- Ca5CuO6 in C2/m: r2SCAN+U+rVV10 volume of the unit cell (24 atoms) 310.6 Å³, volume per atom 12.94 Å³
- W3Ti in #10: r2SCAN+rVV10 conventional cell volume 62.62 Å³, number of atoms in the cell 4